DFT results

Ta3TiV2C6 [P4mm] was studied in DFT (PBEsol), where its frequency of the lowest Γ-point optical mode (negative values denote imaginary frequencies) equals 96.01 cm⁻¹.

Within DFT (r2SCAN), monoclinic NiCu<sub>5</sub>Zn [Cm] (remark: metallic, and in good metals electrons carry most of the heat) is found to have a ratio of bulk modulus to shear modulus of 2.84, a longitudinal elastic wave velocity (v<sub>l</sub>) of 5.14 km/s, a transverse sound velocity of 2.52 km/s, an average acoustic velocity of 2.83 km/s, a θ<sub>D</sub> of 373 K and a minimum lattice thermal conductivity of 1.1 W/m-K.

Within DFT (r2SCAN), trigonal LiAc<sub>3</sub>Ti<sub>2</sub>O<sub>9</sub> [P-3m1] is found to have an ab-plane hole mass of 1.5 m₀ and a m<sub>h</sub>* along c of 2.7 m₀.

Within HSE12, a 2D sheet of ScOI (scandium oxyiodide) is found to have a calculated largest gap near E<sub>F</sub> of 3.470 eV and a calculated energy gap between occupied and unoccupied states of 3.470 eV.

hexagonal ordered HfTa<sub>1.5</sub>Nb<sub>0.5</sub>N<sub>3</sub> [P-6m2] was studied in OFR2, where its D(E) averaged from about 0.4 eV below to about 0.4 eV above E<sub>F</sub> equals 0.271 states/eV per atom.

Within DFT (r2SCAN), tetragonal BaIn<sub>6</sub>Ge<sub>2</sub> [P4/mmm] is found to have a CIELAB lightness L* of 89, an a* of 0.00, a b* value of 1 and a CIELAB chroma of 1.

monoclinic La<sub>2</sub>P<sub>3</sub>N<sub>7</sub> [C2/c] (at 300 K) was studied in DFT (r2SCAN), where its a-axis lattice thermal conductivity of a single 100 nm grain equals 8.8 W/m-K, its κ<sub>L</sub> ∥ b (within one 100 nm grain) equals 4.6 W/m-K and its c-axis lattice thermal conductivity of a single 100 nm grain equals 9.7 W/m-K.

Within r²SCAN with HSE06 band edges, interstitial H in NaLi3SiO4 [I41/a] is found to have a (+/−) CTL above the VBM of 4.35 eV and a (+/−) CTL below the CBM of 2.12 eV.

I41/a SrZnF4(112) on Cmc21 Cs2S3(110) was studied in r²SCAN+rVV10, where its work of interfacial separation equals 0.561 J m⁻², its minimum interfacial distance equals 2.33 angstrom and its interfacial dipole shift equals 1.62 eV.

monoclinic Tl<sub>2</sub>PbIn<sub>2</sub>Br<sub>6</sub> [C2/m] was studied in r²SCAN+SOC, where its bandgap (r2SCAN, SOC included) equals 1.93 eV.

Within DFT (r2SCAN), a vacancy on the hafnium sublattice complexed with a vacancy on the oxygen sublattice in ordered Hf<sub>0.5</sub>Zr<sub>0.5</sub>O<sub>2</sub> [Pc] (an ordered alloy) (remark: the host may rearrange around v_Hf–v_O(+1); the host may rearrange around v_Hf(-1); v_Hf can rearrange into a lower defect) is found to have a binding energy of the complex for V<sub>Hf</sub>[−] + V<sub>O</sub>[2+] ⇌ (V<sub>Hf</sub>–V<sub>O</sub>)[+] (positive means attraction) of 1.62 eV.

Within r²SCAN+rVV10, chalcopyrite MgGeAs<sub>2</sub>(110) with a tetragonal AlGaAs<sub>2</sub>(112) [zincblende (110)] overlayer is found to have a work of separation (WoS) of 1.67 J m⁻², a minimum distance across the interface of 2.41 angstrom and a potential step due to the interface dipole of 0.22 eV.

Within the RPA on a reaction (on r²SCAN's orbitals), orthorhombic YIrGe [Pnma] is found to have a ΔE(RPA) for releasing Y(s) of 1.56 eV per Y atom.

Within r²SCAN+rVV10, a-Al<sub>0.5</sub>Si<sub>0.5</sub>O<sub>0.912</sub>N<sub>0.559</sub> (remark: a learned potential made the glass) is found to have a ρ of 2.92 g/cm^3.

Within r²SCAN+rVV10, monoclinic Ba<sub>6</sub>P<sub>2</sub>NF<sub>3</sub> [C2/m] is found to have a dE_g/dP of -95.9 meV/GPa, a calculated ∂E<sub>g</sub>/∂(ln V) of 1.68 eV, a calculated dE_g^dir/d ln V of 1.68 eV and a bulk modulus −V(∂P/∂V) of 17.5 GPa.

Within hybrid DFT (HSE06), K2Na2SnO4 [C2/m] is found to have a frequency of the lowest Γ-point optical mode (negative values denote imaginary frequencies) of 112.8 cm⁻¹.